formula; symmetry; case; lab value; theory; result
W5Mo; C2/m; (100) surface, 4.7 Å film; -; r2SCAN; workfunction 4.15 eV
CLa3Sb; P4/mbm; -; -; r2SCAN; atomic volume 27.9 Å³ per atom
CaF6Ge; Fm-3m; -; -; LDA; "average high-frequency dielectric constant 1.923; direction-averaged n(0) 1.387; linear birefringence (e-ray index minus o-ray index) 0.000"
SrHfO3 (strontium hafnate); Cmcm; negative charge carriers (e⁻); -; HSE06 + spin-orbit coupling; "S (900 K, doping 1e+18 cm⁻³) -621 uV/K; S (900 K, doping 1e+19 cm⁻³) -424 uV/K; S (900 K, doping 1e+20 cm⁻³) -239 uV/K; S (900 K, doping 1e+21 cm⁻³) -113 uV/K"
Sr2La2LiCuS2Te4; C2/m; 2 + 2 superlattice; -; r2SCAN; harmonic mean of the directional hole effective masses 0.710 m_0
Th2Ru6C5; P4/mbm; 99Ru Mössbauer spectrum; -; r2SCAN; average isomer shift relative to Ru metal -0.23 mm/s
Bi4O11V2; Cm; -; -; r2SCAN; formation energy from the elements -1.87 eV per atom
AsInLi4O6; C2; F replacing O, growth environment most conducive to this defect, lattice site 4c (0.22, 0.01, 0.73); -; r2SCAN with HSE06 band edges; "formation energy (charge +1, Fermi level at VBM) -2.06 eV; formation energy (charge 0, Fermi level at VBM) 1.71 eV; formation energy (charge -1, Fermi level at VBM) 5.10 eV"
InMg2N4Sb; Pmn21; negative charge carriers (e⁻); -; HSE06 + spin-orbit coupling; "highest power factor normalised by the relaxation time at room temperature 1.8 ×10¹⁰ W/(m K² s); highest power factor normalised by the relaxation time at 600 K 4.9 ×10¹⁰ W/(m K² s); highest power factor normalised by the relaxation time at 900 K 8.8 ×10¹⁰ W/(m K² s)"
MnSiO3; C2/c; -; "bulk modulus = 88 GPa (clinopyroxene HP-C2/c, high-pressure phase); MnSiO3 (P-1): density = 3.58 g/cm³"; r2SCAN+U; "shear modulus 46.4 GPa; Young modulus 119 GPa; Poisson's ratio 0.29; volumetric mass density 3.75 g/cc; bulk modulus under hydrostatic loading 80.6 GPa; A^U 1.5"
C12H18O2; P-1; -; -; r2SCAN+rVV10; atomic volume 7.5 Å³ per atom
Ba2ScGaS5; Cmc21; -; -; r2SCAN and r2SCAN+rVV10; static dielectric constant κ 12.7